Calculated properties

At the r²SCAN level, niobium vanadium boride (NbVB4) (P6/mmm) shows a bulk modulus of 295 GPa.
According to r²SCAN, C15 TiCo2 (Fd-3m) (at 300 K) has a frequency below which heat is carried (50%) of 119 cm-1 and a frequency below which heat is carried (90%) of 208 cm-1.
According to r2SCAN+rVV10 shifted to the HSE06 gap, Rb2Mg2SeS2 (C2/m) has a calculated onset above band gap of 1.17 eV, an onset of direct absorption at 10 per μm of 4.47 eV, a direct absorption at 589 nm of 0.00 per μm and an efficiency of an ideal solar cell 0.5 μm thick by direct absorption of 2.7 %.
At the r2SCAN+rVV10 level, potassium beryllium titanium telluride (KBeTiTe3) (P2_1/m) shows a field gradient Vzz (K) of -0.52 ×10²¹ V/m², a field gradient's asymmetry (K) of 0.99, a quadrupole coupling size (K) of 0.757 MHz, a highest NQR line (K) of 0.436 MHz, a field gradient Vzz (Be) of -0.12 ×10²¹ V/m² and a field gradient's asymmetry (Be) of 0.11.
At the r2SCAN with HSE06 band edges level, hydrogen at an interstitial site (H_i) in Pr2MoB2O9 (P-1) (remark: further charges may be stable; 4f levels left out) shows a transition level above valence band (+1/-1) of 3.90 eV and a transition level below conduction band (+1/-1) of 0.83 eV.
According to r²SCAN, Hf4SnC2Bi (P-6m2) has an interband ε2 (3 eV) of 12 and an interband ε2 (5 eV) of 12.
According to LDA, the (100) facet of D022 VAl3 (I4/mmm) (3.7 Å thick) has a net magnetic moment of 0.37 μB/atom.
At the r²SCAN level, LaHfAuAs3 (P21/m) shows an interband ε2 (0.5 eV) of 33, an interband ε2 (0.75 eV) of 24, an interband ε2 (1 eV) of 14, an interband ε2 (1.25 eV) of 9.5, an interband ε2 (1.5 eV) of 9.4 and an interband ε2 (2 eV) of 13.
At the r2SCAN with HSE06 band edges level, Si on Ga's site in chalcopyrite AgGaS2 (I-42d) (in the growth that favours it most) shows a formation energy with Fermi level at valence band top (charge +1) of -0.77 eV, a formation energy with Fermi level at valence band top (charge 0) of 1.45 eV and a formation energy with Fermi level at valence band top (charge -1) of 4.13 eV.
According to r²SCAN, NaTiSn(PO4)3 (R3c) has a field gradient Vzz (Na) of -1.00 ×10²¹ V/m², a field gradient's asymmetry (Na) of 0.00, a quadrupole coupling size (Na) of 2.50 MHz, a highest NQR line (Na) of 1.25 MHz, a field gradient Vzz (Ti) of -0.51 ×10²¹ V/m² and a field gradient's asymmetry (Ti) of 0.00.
At the PBEsol+DMFT level, molybdenum tungsten telluride (MoW3Te8) (P-6m2) shows a largest lasting moment of a d shell in the paramagnet of 0.000 μB and a largest instantaneous moment of a d shell of 1.774 μB.
According to r²SCAN, intermetallic SrPdAg4 (P-6m2) has an interband ε2 (0.5 eV) of 51, an interband ε2 (0.75 eV) of 28, an interband ε2 (1 eV) of 24, an interband ε2 (1.25 eV) of 19, an interband ε2 (1.5 eV) of 14 and an interband ε2 (2 eV) of 5.3.